First-principles data

1. LiCo2Ge in Fm-3m, #225: r²SCAN E above hull 95 meV atom⁻¹, cohesive energy 3.80 eV/atom, electronic density of states at the Fermi level N(EF) 0.33 per eV per atom, unenhanced Sommerfeld coefficient γ 3.16 mJ/(mol K²), theoretical density 7.61 g/cc
2. Co13Pd2 in P-1: r2SCAN, harmonic upper edge divided by lower edge of the lowest-frequency gap in the r2SCAN phonon spectrum (set to 1 without a gap) 1, zero-point energy (r2SCAN) 35.4 meV atom⁻¹, r²SCAN-calculated S_vib at 298 K 444 J/(mol K)
3. VCrPt2 in P4/mmm, #123: r²SCAN E above hull 35 meV atom⁻¹, cohesive energy 5.42 eV/atom, electronic density of states at the Fermi level N(EF) 0.70 per eV per atom, unenhanced Sommerfeld coefficient γ 6.60 mJ/(mol K²), theoretical density 14.33 g/cc, E_form (SOC) -0.535 eV/atom
4. Hf4FeCo3 in I4/mmm: r²SCAN E above hull 7 meV atom⁻¹, cohesive energy 5.89 eV/atom, electronic density of states at the Fermi level N(EF) 0.42 per eV per atom, unenhanced Sommerfeld coefficient γ 8.00 mJ/(mol K²), theoretical density 12.43 g/cc, E_form (SOC) -0.362 eV/atom
5. ZrNbW14 in Cmmm, #65: r²SCAN E above hull 53 meV atom⁻¹, cohesive energy 7.72 eV/atom, electronic density of states at the Fermi level N(EF) 0.37 per eV per atom, unenhanced Sommerfeld coefficient γ 13.8 mJ/(mol K²), theoretical density 17.58 g/cc, E_form (SOC) 0.015 eV/atom
6. KMg(NH)(NH2) in Pnma, #62: r²SCAN Cv (T = 50 K) 21.7 J/(mol K), Cv (T = 100 K) 49.0 J/(mol K), Cv (T = 200 K) 88.9 J/(mol K), Cv (T = 298 K) 110.6 J/(mol K), Cv (T = 600 K) 135.1 J/(mol K), Cv (T = 1000 K) 147.7 J/(mol K)
7. Cr2Mn4Ga3C3 in C2/c, #15: r²SCAN E above hull 0.0 meV atom⁻¹, cohesive energy 4.43 eV/atom, electronic density of states at the Fermi level N(EF) 0.31 per eV per atom, unenhanced Sommerfeld coefficient γ 8.6 mJ/(mol K²), theoretical density 6.71 g/cc
8. chalcopyrite-type CuPN2: r2SCAN, harmonic, at constant volume harmonic heat capacity CV at 298 K (r2SCAN) 63.6 J/(mol K)
9. CrHfSe4 in C2/m, #12: r2SCAN+rVV10 E above hull 71 meV atom⁻¹, cohesive energy 4.59 eV/atom, electronic density of states at the Fermi level N(EF) 0.44 per eV per atom, unenhanced Sommerfeld coefficient γ 6.18 mJ/(mol K²), theoretical density 6.52 g/cc, E_form (SOC) -1.057 eV/atom
10. PdHg in P2_13, #198: r²SCAN E above hull 74 meV atom⁻¹, cohesive energy 2.43 eV/atom, electronic density of states at the Fermi level N(EF) 0.41 per eV per atom, unenhanced Sommerfeld coefficient γ 1.94 mJ/(mol K²), theoretical density 14.08 g/cc, E_form (SOC) -0.180 eV/atom; vs experimental value: PdHg (P4/mmm): formation enthalpy = -11.3 kcal/mol, or -0.245 eV/atom; PdHg (potarite, tetragonal, P4/mmm): density = 15.09 g/cm³ (from X-ray cell)
11. Ca2Ni4AlSn3 in P-4m2, #115: r²SCAN E above hull 108 meV atom⁻¹, cohesive energy 4.02 eV/atom, electronic density of states at the Fermi level N(EF) 0.60 per eV per atom, unenhanced Sommerfeld coefficient γ 14.0 mJ/(mol K²), theoretical density 6.13 g/cc, E_form (SOC) -0.408 eV/atom
12. LaNbN2 in R-3m, #166: r2SCAN, harmonic upper edge divided by lower edge of the lowest-frequency gap in the r2SCAN phonon spectrum (set to 1 without a gap) 1.61, zero-point energy (r2SCAN) 54.2 meV atom⁻¹, r²SCAN-calculated S_vib at 298 K 93.6 J/(mol K)